revTPSS gives Ni2Ga2Si (P3m1) a magnetic moment per formula unit of 0.00 μB.